First-principles data

[GGA-PBE] α-TeO2 (P41212): unit-cell volume = 188.9 Å³, number of atoms in the cell = 12
[r²SCAN] MgCrO4 (C2/m): conventional cell volume (48 atoms) = 592.3 Å³
[r²SCAN] K2TeSe2 (Pmmn): unit cell volume = 322.1 Å³, number of atoms in the cell = 10
[r²SCAN] platinum dioxide (R-3m, rhombohedral): unit-cell volume (hexagonal axes) = 219.8 Å³, number of formula units Z = 6
[vdW-DF2] rock-salt strontium selenide: cell volume V (8 atoms) = 263.0 Å³
[r²SCAN] Zr2Ni4Al3 (Cmce): unit cell volume (36 atoms) = 517.0 Å³
[GGA-PBEsol] Na2TlW2Mo2O12 (P42/nnm, tetragonal): volume of the conventional unit cell (38 atoms) = 465.5 Å³
[HSEsol] Ru2CoSi (F-43m): cell volume (16 atoms) = 203.1 Å³
[r²SCAN] SnSi2Ge3 (Cc, monoclinic): unit cell volume = 563.3 Å³, number of atoms in the cell = 24
[r²SCAN] Ba3LaAg4 (P4/mmm, tetragonal): volume of the unit cell = 258.2 Å³, number of formula units Z = 1
[r2SCAN+rVV10] Rb2CdSnSe4 (I-42m): unit cell volume (16 atoms) = 477.9 Å³
[HISS] Hf3Zr2NbN6 (P3m1, trigonal): unit-cell volume (Z = 1) = 136.8 Å³
[vdW-DF3-opt2] CuAl2-type dichromium boride: volume of the conventional unit cell (Z = 4) = 110.9 Å³
[DFT-LDA] Cu2V3S6Te (P-62m): volume of the unit cell = 187.0 Å³, number of atoms in the cell = 12, volume per atom = 15.58 Å³
[GGA-PBEsol] Ti2TaIr (P42/mmc, tetragonal): unit cell volume = 125.9 Å³, number of atoms in the cell = 8
[PBE+U] EuNb6Sn4Ge (R-3m): unit cell volume (hexagonal axes) = 1538 Å³, number of formula units Z = 6, volume per atom = 21.36 Å³
[r2SCAN+U+rVV10] Mo3I8 (P21/c): cell volume = 1560 Å³, number of formula units Z = 4, volume per atom = 35.46 Å³
[r²SCAN] SmBiMn2Si2O10 (C2, monoclinic): conventional cell volume (Z = 2) = 376.3 Å³
[PET-MAD-S 1.6 (machine-learned potential)] CsRbRe2N4F4 (C2, monoclinic): cell volume V = 442.0 Å³, number of formula units Z = 2, volume per atom = 18.42 Å³
[r²SCAN] In2B2As3Sb (P1, triclinic): unit cell volume (8 atoms) = 171.5 Å³
[r2SCAN+SOC] RePt2 (Cmcm, orthorhombic): volume of the conventional unit cell (Z = 4) = 178.9 Å³
[DFT-LDA] InGa2AlAs4 (I-4, tetragonal): volume of the unit cell = 375.5 Å³, number of formula units Z = 2
[AM05] LuRu2BP (Cmcm, orthorhombic): unit cell volume = 286.9 Å³, number of formula units Z = 4
[LAK] B2 SrCd: conventional cell volume (Z = 1) = 70.47 Å³